Computed values

Zn2Cd2O3S (#123)
functional: PBE
volume of the unit cell (8 atoms): 109.1 Å³

Na3LiSe2 (#115)
functional: r²SCAN
volume of the unit cell: 145.0 Å³
number of formula units Z: 1

VO (Pmmn)
functional: r²SCAN
volume of the unit cell: 38.88 Å³
number of formula units Z: 2

TaPd (#129)
functional: r²SCAN
volume of the unit cell (4 atoms): 65.55 Å³

TaMo2Cu2Al6 (Cm)
functional: revTPSS
volume of the unit cell: 322.0 Å³
number of atoms in the cell: 22
volume per atom: 14.64 Å³

CsGa2PaBr8 (#2)
functional: r2SCAN+rVV10
volume of the unit cell (12 atoms): 426.6 Å³
volume per atom: 35.55 Å³

pyrite-type NiSe2
functional: BLYP
volume of the unit cell: 231.6 Å³
number of formula units Z: 4

YScTe3 (#15)
functional: r2SCAN+rVV10
volume of the unit cell (Z = 8): 1286 Å³

Sn2GeO3 (#15)
functional: r²SCAN
volume of the unit cell: 380.1 Å³
number of formula units Z: 4

Pt3Ni3GeSi2 (#119)
functional: PBEsol
volume of the unit cell (18 atoms): 255.6 Å³

Sr2MnOS3 (#1)
functional: r²SCAN
volume of the unit cell (28 atoms): 616.3 Å³
volume per atom: 22.01 Å³

ordered Ga0.25Al0.75N (#6)
functional: PET-MAD-S 1.6 (machine-learned potential)
volume of the unit cell (8 atoms): 85.29 Å³
volume per atom: 10.66 Å³

MnGa2SbO8 (#65)
functional: r²SCAN
volume of the unit cell: 244.6 Å³
number of formula units Z: 2

LaRuIrSi2 (#119)
functional: PBEsol
volume of the unit cell (Z = 2): 173.0 Å³

Cd2C (#225)
functional: LDA
volume of the unit cell (Z = 4): 188.2 Å³

BaLiZnAl (#160)
functional: r²SCAN
volume of the unit cell (hexagonal axes): 314.5 Å³
number of atoms in the cell: 12

MgNbO3 (#2)
functional: r²SCAN
volume of the unit cell: 110.8 Å³
number of atoms in the cell: 10

Nb10Mo (#12)
functional: MACE-MPA-0 (machine-learned potential)
volume of the unit cell (22 atoms): 394.8 Å³

Nb2SiO7 (#4)
functional: r2SCAN+rVV10
volume of the unit cell (Z = 2): 264.8 Å³

CrCoSb4 (#10)
functional: PBEsol
volume of the unit cell: 122.5 Å³
number of formula units Z: 1
volume per atom: 20.41 Å³

Ti2PtSi2 (P4/mbm)
functional: GAM
volume of the unit cell (10 atoms): 140.4 Å³

LiMgMn2S4 (Imma)
functional: r²SCAN
volume of the unit cell: 543.0 Å³
number of atoms in the cell: 32

ordered CrS1.5Se0.5 (#156)
functional: LDA+U
volume of the unit cell (6 atoms): 97.06 Å³
volume per atom: 16.18 Å³

Sc6Al2CO (Fm-3m)
functional: HSEsol
volume of the unit cell: 679.9 Å³
number of formula units Z: 4

NaCl-type LaN
functional: r²SCAN
volume of the unit cell: 149.3 Å³
number of atoms in the cell: 8

C5H4N2O2 (#11)
functional: r2SCAN+D3(BJ)
volume of the unit cell: 247.3 Å³
number of atoms in the cell: 26
volume per atom: 9.511 Å³

CeOsPN (#129)
functional: r²SCAN
volume of the unit cell: 125.4 Å³
number of atoms in the cell: 8
volume per atom: 15.68 Å³

RbPaS3 (#140)
functional: r²SCAN
volume of the unit cell (Z = 4): 578.2 Å³

Ni7LiCu4 (#25)
functional: PBEsol
volume of the unit cell (Z = 1): 128.2 Å³

KScTi2O6 (Amm2)
functional: PBE
volume of the unit cell (20 atoms): 246.3 Å³

Rb3Bi2Cl9 (#150)
functional: r2SCAN+rVV10
volume of the unit cell (14 atoms): 450.1 Å³

Li2In2GeSe6 (#9)
functional: PBEsol
volume of the unit cell: 1120 Å³
number of formula units Z: 4